* Ca3MgU2N6 [C2/m, no. 12]: r²SCAN size of the spin moment per uranium atom with spin-orbit interaction included 0.77 μB
* HfZrFeRh [F-43m]: r²SCAN size of the spin moment per hafnium atom with spin-orbit interaction included 0.24 μB, size of the spin moment per zirconium atom with spin-orbit interaction included 0.27 μB, size of the spin moment per iron atom with spin-orbit interaction included 1.80 μB, size of the spin moment per rhodium atom with spin-orbit interaction included 0.30 μB, total spin mag. moment incl. SO coupling 1.05 μB per formula unit